formula & space group & system & method & result \\
\hline
CsCuBrF2 & Cmcm & - & r2SCAN meta-GGA & net spin moment 0.00 μ_B/atom \\
Ca2RuInN & P4/mmm & - & r2SCAN meta-GGA & enthalpy of formation -0.59 eV/atom \\
SrSnV2O8 & C2/c & - & r2SCAN meta-GGA & ion-clamped dielectric constant 3.47; ionic permittivity 5.27; index of refraction (n) 1.86; birefringence Δn 0.079; sub-bandgap reflectance 0.091; αel 19.2 Å³ per formula unit \\
lithium antimony hexafluoride & R-3 & (10-14) face, outermost layer F, subsurface F, from the bulk band edges & HSE06 hybrid DFT & surface ionization energy 12.42 eV \\
ordered NbRhAs0.75P0.25 & Pm & - & r2SCAN meta-GGA & enthalpy of formation -0.75 eV/atom \\
K3Na3FeCl8 & C2/m & - & r²SCAN+U+rVV10 & energy above the hull (EAH) 38 meV/atom; crystal density 2.21 g/cm³ \\
YRh2In & P4/mmm & - & r2SCAN meta-GGA & enthalpy of formation -0.71 eV/atom \\
C3H11MnNO8P2 & P-1 & - & r²SCAN+U+rVV10 & energy above the hull (EAH) 112 meV/atom; crystal density 2.26 g/cm³ \\